With PBEsol+DMFT, we obtain for TiSn2Te2Se4 [C2/m] (biaxially strained by -3% in the (001) plane, cell otherwise fixed) a γ of 9.279 mJ/(mol K²).
Calculations on the (10-11) surface of CoIn [P6/mmm] (10.4 Å film) with PBEsol+DMFT yield a γ of 26.40 mJ/(mol K²).
With PBEsol+DMFT, we obtain for the (100) surface of AlCo2Zr2 [P4/mbm] (3.4 Å thick film) a γ of 5.225 mJ/(mol K²).
Calculations on FeCrV4 [P4/mmm] (under biaxial strain of -1% in the (001) plane) with PBEsol+DMFT yield a γ of 11.730 mJ/(mol K²).
With PBEsol+DMFT, we obtain for VIr3 [Pm-3m] (at 2 GPa) a γ of 5.300 mJ/(mol K²).
Calculations on the (110) surface of AuRuTa [I4mm] (7.0 Å thick film) with PBEsol+DMFT yield a γ of 5.406 mJ/(mol K²).
Calculations on Zr3NbC4 [Pmmm] with PBEsol+DMFT yield a γ of 4.400 mJ/(mol K²).
Calculations on the (110) surface of Hf3RhCo2 [P4/mmm] (8.9 Å film) with PBEsol+DMFT yield a γ of 13.434 mJ/(mol K²).
With PBEsol+DMFT, we obtain for WFeIr2 [I4/mmm] a γ of 25.488 mJ/(mol K²).
Calculations on Ir3Ru [Pm-3m] with PBEsol+DMFT yield a γ of 8.492 mJ/(mol K²).
Calculations on PbTi3O [Pm-3m] (at the lattice parameters of Ti3SnO) with PBEsol+DMFT yield a γ of 39.390 mJ/(mol K²).
Calculations on Nb2TaGe6 [C222] with PBEsol+DMFT yield a γ of 11.007 mJ/(mol K²).
With PBEsol+DMFT, we obtain for Al2CuCoRu2 [P4/mmm] a γ of 19.374 mJ/(mol K²).
With PBEsol+DMFT, we obtain for V [Im-3m] (+2.25% uniaxial strain along [111]) a γ of 5.633 mJ/(mol K²). Experiment gives unstrained V (Im-3m) a Sommerfeld coefficient of 9.82 mJ/(mol K²).
Calculations on CrV2CN2 [Fmmm] with PBEsol+DMFT yield a γ of 19.920 mJ/(mol K²).
Calculations on MoVTe4 [P-6m2] with PBEsol+DMFT yield a γ of 19.398 mJ/(mol K²).
With PBEsol+DMFT, we obtain for the (11-20) surface of CoRu2 [P-6m2] (4.0 Å thick film) a γ of 47.76 mJ/(mol K²).
With PBEsol+DMFT, we obtain for Ti3C2 [R3m] a γ of 6.765 mJ/(mol K²).
Calculations on IrCr3 [Immm] with PBEsol+DMFT yield a γ of 13.724 mJ/(mol K²).
With PBEsol+DMFT, we obtain for W5TiAl2 [P-4m2] a γ of 9.784 mJ/(mol K²).
With PBEsol+DMFT, we obtain for the (111) surface of Fe3As [Pm-3m] (8.3 Å film) a γ of 126.92 mJ/(mol K²).
Calculations on the (010) surface of Au4TiMg [Cmmm] (4.3 Å thick film) with PBEsol+DMFT yield a γ of 37.218 mJ/(mol K²).
With PBEsol+DMFT, we obtain for Al4Ni2Pt [R-3m] a γ of 7.014 mJ/(mol K²).
Calculations on CoAlSi [P4/nmm] with PBEsol+DMFT yield a γ of 3.960 mJ/(mol K²).